r²SCAN run on CoIBr (Pna21, No. 33) finished: calculated minimum direct band gap = 1.69 eV
r²SCAN run on Hf2TcRh (Fm-3m) finished: formation energy per atom = -0.84 eV atom⁻¹